DFT results

Formula	Space group	Theory	Remark	Result
Hg3Ru2Y	P6/mmm	HSE	doubtful	cell volume (6 atoms) 125.3 Å³
AlGaP2	P-4m2	PBE+D3(BJ)	-	cell volume 161.6 Å³; number of formula units Z 2
TaV5W6	Immm	r²SCAN	-	cell volume (Z = 2) 356.2 Å³
S4SnZr	P2/m	PET-MAD-S 1.6+D3(BJ) (machine-learned potential)	-	cell volume (6 atoms) 138.0 Å³; volume per atom 23.00 Å³
IrNi5V2	Pbam	r²SCAN	-	cell volume (16 atoms) 183.7 Å³
Li3S4V	Pmn21	r²SCAN	-	cell volume 330.6 Å³; number of formula units Z 2
EuNdRh2Zn2	Pnma	PBE+U	-	cell volume (Z = 4) 493.9 Å³
Al8Ba3O48Ru8Sr13	R3m	r²SCAN	-	cell volume (hexagonal axes) 2777 Å³; number of formula units Z 3